At the r²SCAN level, MgNiSnO4 (P4122) shows a B<sub>0</sub> of 160 GPa. At the r2SCAN+U level, wilhelmkleinite (ZnFe<sub>2</sub>(AsO<sub>4</sub>)<sub>2</sub>(OH)<sub>2</sub>) shows a B<sub>0</sub> of 100 GPa. According to MACE-MPA-0 (machine-learned potential), Pu<sub>2</sub>O<sub>2</sub>Se (#164) has a B<sub>0</sub> of 106 GPa. At the r²SCAN level, Rb<sub>2</sub>LaNb<sub>2</sub>O<sub>7</sub>Cl (#123) shows a B<sub>0</sub> of 61 GPa.